First-principles data

1. V2SiO4 in Fd-3m, bands: r2scan: constrained RPA (on r²SCAN's bands without spin) cRPA Hubbard U for the frontier d bands 5.1 eV, cRPA Hund's coupling J for the frontier d bands 0.48 eV, U_cRPA/W for the frontier d states 1.29, ratio of the intersite electron-transfer energy cost to the hopping-induced orbital broadening 1.56
2. cesium vanadium trichloride in P6$_{3}$/mmc, bands: r2scan: constrained RPA (on r²SCAN's bands without spin) cRPA Hubbard U for the frontier d bands 4.9 eV, cRPA Hund's coupling J for the frontier d bands 0.43 eV, U_cRPA/W for the frontier d states 1.42, ratio of the intersite electron-transfer energy cost to the hopping-induced orbital broadening 4.03